Simulation summary

When cubic In3GaSb4 (space group P-43m) is calculated with DFT (r2SCAN), the unit cell volume is 268.7 Å³, the number of formula units Z is 1 and the volume per atom is 33.59 Å³.

We ran MACE-MPA-0+D3(BJ) (machine-learned potential) on rhombohedral BaCa2SeO6 (space group R-3) and found that its unit cell volume (hexagonal axes, 30 atoms) is 433.3 Å³ and its volume per atom is 14.44 Å³.

We ran DFT (r2SCAN) on orthorhombic SrNiSO2 (space group Cmcm) and found that its unit cell volume (20 atoms) is 302.7 Å³.

We ran DFT (LDA) on tetragonal TaWIr6 (space group P4/mmm) and found that its unit cell volume (Z = 1) is 114.1 Å³.